| crystal | functional | remark | result |
|---|---|---|---|
| RuAl(110) on Mo$_2$N(100) | r²SCAN+rVV10 | this method failed its lab check | ideal work of separation (W$_{sep}$) 3.89 J/m²; interfacial work of adhesion (bounded above by 2γ of the metal) 3.89 J/m²; wetting angle θ 64 deg |
| orthorhombic Sc$_2$S$_3$(001)/bixbyite Gd$_2$O$_3$(110) interface | r²SCAN+rVV10 | - | separation work 1.29 J/m²; d$_{min}$ (film–substrate) 1.96 Å; interface dipole 1.93 eV |
| Cu(001) on La-terminated La$_2$SiO$_5$(010) | r²SCAN+rVV10 | this method failed a lab check: a work of adhesion's change between two substrates | ideal work of separation (W$_{sep}$) 0.90 J/m²; interfacial work of adhesion (bounded above by 2γ of the metal) 0.90 J/m²; wetting angle θ 124 deg |
| half-Heusler YNiSb(110)/SiC(110) (F$\bar{4}$3m) interface | r²SCAN+rVV10 | - | separation work 2.62 J/m²; d$_{min}$ (film–substrate) 1.99 Å; interface dipole -1.49 eV |